With r²SCAN+SOC, we obtain for free carriers (electrons) in CuAlBr4 (copper(I) tetrabromoaluminate) (space group P-42c, no. 112) a Seebeck coefficient (1e+18 cm⁻³ doping, 600 K) of -442 μV/K, a Seebeck coefficient (1e+19 cm⁻³ doping, 600 K) of -249 μV/K and a Seebeck coefficient (1e+20 cm⁻³ doping, 600 K) of -91 μV/K. With r²SCAN+SOC, we obtain for holes in AgGaOS (space group P21/c) (remark: The undoped crystal's own electrons and holes change the coefficient by 10 μV/K or more up to 10¹⁸ per cm³ at 900 K, and the second set's often at heavier doping and lower temperature too. Those values hang on the gap, and on giving electrons and holes the same relaxation time. r2SCAN usually makes a gap too narrow. HSE06 gives these bands a gap of 1.91 eV) a Seebeck coefficient (1e+18 cm⁻³ doping, 600 K) of 780 μV/K, a Seebeck coefficient (1e+19 cm⁻³ doping, 600 K) of 582 μV/K, a Seebeck coefficient (1e+20 cm⁻³ doping, 600 K) of 384 μV/K and a Seebeck coefficient (1e+21 cm⁻³ doping, 600 K) of 187 μV/K. Calculations on hole carriers in K4ZnAs2 (potassium zinc arsenide) (space group R-3m, no. 166) with r²SCAN+SOC (remark: The undoped crystal's own electrons and holes change the coefficient by 10 μV/K or more up to 10¹⁸ per cm³ at 900 K, and the second set's often at heavier doping and lower temperature too. Those values hang on the gap, and on giving electrons and holes the same relaxation time. r2SCAN usually makes a gap too narrow. HSE06 gives these bands a gap of 1.41 eV) yield a Seebeck coefficient (1e+18 cm⁻³ doping, 600 K) of 800 μV/K, a Seebeck coefficient (1e+19 cm⁻³ doping, 600 K) of 602 μV/K, a Seebeck coefficient (1e+20 cm⁻³ doping, 600 K) of 403 μV/K and a Seebeck coefficient (1e+21 cm⁻³ doping, 600 K) of 200 μV/K. Calculations on free carriers (electrons) in Pr2O2S (praseodymium oxysulfide) (space group P-3m1, no. 164) with r²SCAN+SOC yield a Seebeck coefficient (1e+18 cm⁻³ doping, 600 K) of -592 μV/K, a Seebeck coefficient (1e+19 cm⁻³ doping, 600 K) of -394 μV/K, a Seebeck coefficient (1e+20 cm⁻³ doping, 600 K) of -205 μV/K and a Seebeck coefficient (1e+21 cm⁻³ doping, 600 K) of -68 μV/K.